Simulation summary

| Formula | Symmetry | Theory | Remark | Result |
|---|---|---|---|---|
| Cu2O (red copper oxide) | P4_2/mnm | LDA | - | unit cell volume 63.85 Å³; number of atoms in the cell 6 |
| CaRhZn | Imma | r2SCAN | - | unit cell volume (Z = 4) 215.0 Å³ |
| YPd6Zn5 | Cmmm | PBEsol | - | unit cell volume 355.0 Å³; number of atoms in the cell 24; volume per atom 14.79 Å³ |
| CsPO3 (caesium metaphosphate) | P-42_1c | r²SCAN0 | - | volume of the unit cell (40 atoms) 736.8 Å³ |
| Ru11Si5 | Pm-3m | HISS | doubtful: the cell isn't fully relaxed | volume of the unit cell (Z = 1) 209.5 Å³ |
| Zn2SeO | P3m1 | r2SCAN | - | conventional cell volume (Z = 2) 135.5 Å³ |
| Ag2GaBSe4 | Aem2 | SevenNet-0 (machine-learned potential) | - | unit cell volume 726.7 Å³; number of atoms in the cell 32; volume per atom 22.71 Å³ |
| Rb2CdF2Cl2 | P4/mmm | r²SCAN+D3(BJ) | - | cell volume V 184.5 Å³; number of atoms in the cell 7 |
| TiTa2Si2Ge4 | C2 | r2SCAN | - | conventional cell volume (18 atoms) 276.4 Å³ |
| TaNbC2 | P-6m2 | r2SCAN | - | unit cell volume (4 atoms) 46.29 Å³ |
| TiCr2 | Fd-3m | PBEsol | - | cell volume (24 atoms) 310.9 Å³ |
| Mg2Cd2SeTe3 | Cm | r2SCAN | - | unit cell volume 522.2 Å³; number of formula units Z 2; volume per atom 32.64 Å³ |
| WNi2Al | P4/mmm | MACE-MPA-0 (machine-learned potential) | - | unit cell volume (Z = 1) 50.44 Å³ |
| Ta3Zn | Pm-3n | r2SCAN | - | cell volume (8 atoms) 136.0 Å³ |
| InAuSb2 | Cmmm | TM | - | volume of the unit cell (8 atoms) 200.7 Å³ |
| Tl2Hg3Te4 | C2/c | HSE06 | - | unit cell volume 1255 Å³; number of formula units Z 4 |
| Ra4LaMn3O12 | R-3m | r²SCAN+U | - | unit cell volume (hexagonal axes) 904.2 Å³; number of formula units Z 3 |
| SrInGeH | P3m1 | PBEsol | - | unit cell volume (Z = 1) 84.35 Å³; volume per atom 21.09 Å³ |
| CaPt3O6 | Cmmm | r2SCAN | - | cell volume (Z = 2) 237.6 Å³; volume per atom 11.88 Å³ |
| Re3B | Cmcm | PET-OMat-S (machine-learned potential) | - | unit cell volume (16 atoms) 201.4 Å³ |
| SnBi2PbO6 | R3 | PBEsol | - | conventional cell volume (hexagonal axes) 948.2 Å³; number of formula units Z 6 |
| ScGe2GaSe5 | P3m1 | rVV10 | - | unit cell volume (Z = 1) 213.4 Å³; volume per atom 23.71 Å³ |
| BaNiZnF6 | P312 | WC | - | cell volume V 137.1 Å³; number of formula units Z 1 |
| Y5Ga3 | P6_3/mcm | r2SCAN | - | volume of the conventional unit cell (Z = 2) 424.6 Å³ |
| CoNiP | P4/nmm | TM | - | cell volume V 63.21 Å³; number of atoms in the cell 6; volume per atom 10.53 Å³ |
| cubic spinel Zn2GeO4 | Fd-3m | r2SCAN | - | unit-cell volume (56 atoms) 577.9 Å³ |
| Ba2ScTiO6 | Fm-3m | MACE-MPA-0 (machine-learned potential) | - | volume of the unit cell 557.6 Å³; number of formula units Z 4 |
| Zr3SnO | Pm-3m | SCAN+rVV10 | - | unit cell volume (Z = 1) 89.72 Å³ |
| MgCN2 (magnesium carbodiimide) | I-42d | PBEsol | - | unit-cell volume 442.2 Å³; number of formula units Z 8; volume per atom 13.82 Å³ |
| HfTa2Mo3C6 | Pm | PET-OMat-S (machine-learned potential) | - | volume of the conventional unit cell 132.4 Å³; number of formula units Z 1; volume per atom 11.03 Å³ |
| WMoS3Se | P3m1 | PBE+D3(BJ) | - | unit cell volume 107.5 Å³; number of formula units Z 1 |
| CeRhAl | Pnma | r2SCAN | - | unit cell volume 474.7 Å³; number of formula units Z 8 |